r2SCAN+rVV10 gives monoclinic C16H12CuN4O4 [C2/c] a mean Bader charge (Cu) of 1.21 e, a mean Bader charge (C) of 0.45 e, a mean Bader charge (O) of -1.24 e, a mean Bader charge (N) of -1.35 e and a mean Bader charge (H) of 0.16 e. r²SCAN gives orthorhombic Cu5Ti3 [Fmmm] a mean Bader charge (Ti) of 1.26 e and a mean Bader charge (Cu) of -0.76 e. r2SCAN+rVV10 predicts that tetragonal ZnAg2GeTe4 [I-4] has a mean Bader charge (Ag) of 0.14 e, a mean Bader charge (Zn) of 0.57 e, a mean Bader charge (Ge) of 0.47 e and a mean Bader charge (Te) of -0.33 e. r²SCAN predicts that Hf2ZnB2 [Cmmm] has a mean Bader charge (Hf) of 1.54 e, a mean Bader charge (Zn) of -0.78 e and a mean Bader charge (B) of -1.15 e. r²SCAN predicts that orthorhombic Ni2Y3 [Cmmm] has a mean Bader charge (Y) of 1.04 e and a mean Bader charge (Ni) of -1.55 e. r²SCAN gives hexagonal PdMgCe [P-62m] a mean Bader charge (Ce) of 1.25 e, a mean Bader charge (Mg) of 1.25 e and a mean Bader charge (Pd) of -2.50 e. r2SCAN+U gives monoclinic Co2MgSrF8 [P2/m] a mean Bader charge (Sr) of 1.72 e, a mean Bader charge (Mg) of 1.80 e, a mean Bader charge (Co) of 1.55 e and a mean Bader charge (F) of -0.83 e. r2SCAN+rVV10 gives KTl2IrBr8 [P2/m] a mean Bader charge (K) of 0.85 e, a mean Bader charge (Tl) of 0.80 e, a mean Bader charge (Ir) of 0.77 e and a mean Bader charge (Br) of -0.40 e.